[r²SCAN] CaRh2Al10 [Cmcm]: number of 4d electrons per rhodium atom in filled states = 8.5, mean energy of the filled rhodium 4d states measured from the Fermi level = -3.68 eV, number of 3p electrons per aluminum atom in filled states = 2.2, mean energy of the filled aluminum 3p states measured from the Fermi level = -4.21 eV
[r2SCAN+U] Cu2Cd(SeO3)2Cl2 [C2/c]: number of 3p electrons per chlorine atom in filled states = 5.7, centre of gravity of the occupied Cl 3p states with respect to the top of the valence band = -1.79 eV, number of 2p electrons per oxygen atom in filled states = 5.0, centre of gravity of the occupied O 2p states with respect to the top of the valence band = -3.01 eV
[r²SCAN] LaFeSiN [P4/nmm]: number of 3p electrons per silicon atom in filled states = 2.6, mean energy of the filled silicon 3p states measured from the Fermi level = -3.62 eV, number of 2p electrons per nitrogen atom in filled states = 4.0, mean energy of the filled nitrogen 2p states measured from the Fermi level = -3.72 eV
[r²SCAN] NbNi4P16 [C2/c]: number of 4d electrons per niobium atom in filled states = 4.5, mean energy of the filled niobium 4d states measured from the Fermi level = -3.29 eV, number of 3d electrons per nickel atom in filled states = 8.7, mean energy of the filled nickel 3d states measured from the Fermi level = -3.38 eV, number of 3p electrons per phosphorus atom in filled states = 3.4, mean energy of the filled phosphorus 3p states measured from the Fermi level = -5.01 eV
[r²SCAN] ScNiRhAu [Pmmm]: number of 3d electrons per scandium atom in filled states = 1.9, mean energy of the filled scandium 3d states measured from the Fermi level = -2.60 eV, number of 3d electrons per nickel atom in filled states = 8.8, mean energy of the filled nickel 3d states measured from the Fermi level = -1.50 eV, number of 4d electrons per rhodium atom in filled states = 8.5, mean energy of the filled rhodium 4d states measured from the Fermi level = -2.19 eV
[r²SCAN] Sc₄RhGe₈ [Pmm2]: number of 4p electrons per germanium atom in filled states = 2.8, mean energy of the filled germanium 4p states measured from the Fermi level = -3.28 eV
[r²SCAN] potassium uranate [I4/mmm]: number of 2p electrons per oxygen atom in filled states = 4.6, centre of gravity of the occupied O 2p states with respect to the top of the valence band = -2.08 eV
[r²SCAN] Ba₂ZnAl₄Si₃ [P4̄m2]: number of 5p electrons per barium atom in filled states = 5.9, mean energy of the filled barium 5p states measured from the Fermi level = -13.92 eV, number of 3d electrons per zinc atom in filled states = 10, mean energy of the filled zinc 3d states measured from the Fermi level = -7.65 eV, number of 3p electrons per aluminum atom in filled states = 2.3, mean energy of the filled aluminum 3p states measured from the Fermi level = -3.95 eV